DFT results

compound	space group	theory	result
Mg<sub>2</sub>Cd<sub>2</sub>ZnS<sub>3</sub>Se<sub>2</sub>	#1	PET-OMat-S (machine-learned potential)	unit-cell volume 250.1 Å³; number of atoms in the cell 10
Sn<sub>2</sub>NF<sub>4</sub>Br	#47	DFT-PBEsol	unit cell volume (8 atoms) 169.2 Å³
Pb3CdTeSe3	P4mm	hybrid DFT (HSE06)	unit cell volume (8 atoms) 234.2 Å³
MgBeSi<sub>2</sub>N<sub>4</sub>	#7	DFT-PBE	volume of the unit cell (Z = 2) 154.6 Å³
Lu<sub>2</sub>Mn<sub>6</sub>O<sub>9</sub>	#36	r²SCAN+U	unit cell volume (68 atoms) 789.5 Å³
NbVMn<sub>2</sub>	#225	r²SCAN+rVV10	unit cell volume (Z = 4) 207.0 Å³
TiCu<sub>2</sub>Sn	#123	HSEsol	unit cell volume 60.28 Å³; number of formula units Z 1
CaBi	#194	DFT-PBE	unit cell volume 141.3 Å³; number of atoms in the cell 4
Cd<sub>2</sub>B<sub>2</sub>O<sub>5</sub>	#2	DFT-PBE	volume of the unit cell 219.6 Å³; number of formula units Z 2
LaCuOS	#129	DFT (LDA)	conventional cell volume (Z = 2) 126.2 Å³
NaHfFeH<sub>6</sub>	#216	DFT (r2SCAN)	unit cell volume (Z = 4) 269.6 Å³
VMoAlGe<sub>3</sub>	#8	MACE-MPA-0 (machine-learned potential)	conventional cell volume 362.7 Å³; number of formula units Z 4